DFT results

DFT (PBEsol) gives the NbMoRuC(11-20) surface (space group P-6m2) (6.0 Å thick film) a work function of 4.14 eV.
HSE06 hybrid DFT gives the (10-11) surface of Na3As (space group P63/mmc) (ending in Na over 2 Na, from the bulk band edges) a surface ionization potential (IP) of 2.87 eV.
r2SCAN meta-GGA gives La8IrGa2 (space group C2/m) a reflectivity (450 nm) of 60 %, a reflectivity (550 nm) of 63 %, a reflectivity (633 nm) of 63 % and a reflectivity (650 nm) of 63 %.
r2SCAN + SOC predicts that RhSnS (space group P2_1/c) (remark: The undoped crystal's own electrons and holes change the coefficient by 10 μV/K or more up to 10¹⁸ per cm³ at 300 K, up to 10¹⁹ at 600 K and up to 10²⁰ at 900 K, and the second set's often at heavier doping and lower temperature too. Those values hang on the gap, and on giving electrons and holes the same relaxation time. r2SCAN usually makes a gap too narrow. HSE06 gives these bands a gap of 0.53 eV) has a Seebeck coefficient S of the undoped material in its most conductive direction at room temperature of 321 uV/K, a Seebeck coefficient S of the undoped material in its most conductive direction at 600 K of 192 uV/K, a Seebeck coefficient S of the undoped material in its most conductive direction at 900 K of 140 uV/K, a Seebeck coefficient S of the undoped material at room temperature along the axis of second-highest conductivity of 392 uV/K, a Seebeck coefficient S of the undoped material at 600 K along the axis of second-highest conductivity of 232 uV/K and a Seebeck coefficient S of the undoped material at 900 K along the axis of second-highest conductivity of 165 uV/K.
r2SCAN+rVV10 predicts that Cmc21 Si2N2O(100) on I4/mmm RbAgO(101) has a closest atomic contact across the interface of 1.58 Å.
HSE06 hybrid DFT predicts that KTlPbO2 (space group C2/m) has a calculated Eg (direct) of 2.13 eV, a calculated electronic band gap Eg with SOC included of 1.88 eV and a calculated smallest direct gap including spin–orbit coupling (SOC) of 2.10 eV.
r2SCAN meta-GGA gives TiAg2 (space group P4/nmm) an ε′(633 nm) of -8.7 and an ε″(633 nm) of 30.
the RPA on the volume (on r2SCAN's orbitals) predicts that U2OsGa3 (space group P6_3/mmc) has a volume in the random-phase approximation of 17.60 A^3/atom.
r2SCAN meta-GGA predicts that V2CrCo (space group P4/mmm) has an imaginary dielectric function ε2 (interband only) at 3 eV of 33 and an imaginary dielectric function ε2 (interband only) at 5 eV of 9.0.
r2SCAN+U and PBEsol+U gives Ba2CrSnO6 (space group I4/mmm) a high-frequency dielectric constant ε∞ of 6.55, an ε_ionic of 22.3, a refractive index n of 2.56, a birefringence Δn of 0.208, a reflectance R (hν < Eg) of 0.192 and an αel of 20.3 Å³ per formula unit.
r2SCAN meta-GGA gives La14ScIn (space group P4/mmm) an unsigned quadrupole coupling constant (QCC) of In of 28.6 MHz and a frequency of the uppermost In NQR line of 4.77 MHz.
DD-RSH-CAM gives lithium-site magnesium (MgLi) (10-fold site) in Li4OBr2 (space group I4/mmm) (on 1 of 36 sublattice sites) a calculated max. energy gap near EF of 5.427 eV, a calculated HOMO-LUMO gap of 1.467 eV, a total spin magnetic moment of the cell of 1 μ_B and a largest on-site spin moment of 0.068 μ_B.
r2SCAN+rVV10 predicts that Cs2MnSe2 (space group Ibam) has a maximum phonon wavenumber of 232 1/cm, a highest longitudinal-optic mode frequency at the Brillouin zone centre of 232 1/cm, a DOS-weighted average phonon frequency ωav of 102 1/cm, a Debye temperature from the mean phonon frequency of 195 K, a widest gap in the phonon density of states of 32 1/cm and a zero-point vibrational energy of 18.9 meV atom⁻¹.
BEEF-vdW predicts that WRu2Pt (space group Amm2) has a density of states within about 0.2 eV of the Fermi energy of 0.831 states/eV per atom.
r2SCAN+rVV10 gives the BaSnS2(100) surface (space group P2_1/c) (terminated by S over Sn and S) an occupied surface-state level above the bulk VBM of 0.61 eV and a mean in-plane tensile surface stress of 0.2 N/m.
r2SCAN meta-GGA predicts that MgZn5 (space group P6/mmm) has a zinc 3d density of states at the Fermi energy per eV per zinc atom of 0.008.
r2SCAN meta-GGA predicts that ScIn(AsO4)2 (space group I-4m2) has a largest thickness-shear coupling k² of 1.0 %, a largest effective transverse piezoelectric coefficient of a clamped film of 0.33 C/m2 and an energy harvesting figure of merit in the optimum orientation of 1.1 GPa.
r2SCAN meta-GGA gives Hf2P (space group Pnnm) a DOS at EF with SOC of 0.52 per eV per atom and a cohesive energy with SOC of 6.24 eV/atom.
r2SCAN meta-GGA predicts that BiInSbO6 (space group P42nm) has an average volume per atom of 13.2 A^3/atom.
r2SCAN meta-GGA predicts that Pr2ZrS5 (space group Pnma) has a bulk modulus B0 of 82 GPa.
r2SCAN+rVV10 predicts that Ba4AsSe3 (space group I4/mmm) has an electric field gradient Vzz at As of -19.0 ×10²¹ V/m², a (Vxx − Vyy)/Vzz at the As site of 0.17, an unsigned quadrupole coupling constant (QCC) of As of 143 MHz and a frequency of the uppermost As NQR line of 71.9 MHz.
HSE06 hybrid DFT gives Cd2HgSeTeS (space group C2) a calculated band gap Eg of 0.96 eV.
r2SCAN meta-GGA predicts that MoZn2Al (space group P4/mmm) has an average interband dielectric loss factor ε″ over the 800–2500 nm band of 21.
r2SCAN meta-GGA gives Ba4HfO6 (space group R-3c) a wavenumber ν̃ of the most intense IR line of 288 1/cm, a band strength A of the most intense IR absorption of 1861 km/mol, an IR intensity summed over all modes of 8800 km/mol and a highest polar longitudinal optical phonon frequency of 506 1/cm.